First-principles data

Crystal, Space group, Theory, Result
monoclinic C16H6CoN10, "P2_1/c, No. 14", r2SCAN+rVV10, exfoliation energy normalised by in-plane area 14.2 meV/Å²; exfoliation energy E_exf 26 meV per atom; ionisation energy of the monolayer 4.86 eV; depth of the monolayer conduction band minimum below the vacuum level 3.56 eV
monoclinic Ti5S8, "Pm, No. 6", r2SCAN+rVV10, exfoliation energy normalised by in-plane area 22.7 meV/Å²; exfoliation energy E_exf 35 meV per atom; single-layer electronic density of states at the Fermi energy 0.44 per eV per atom; ΔV_vac across the monolayer 0.12 eV; geometric thickness of one layer (without vdW radii) 8.66 angstrom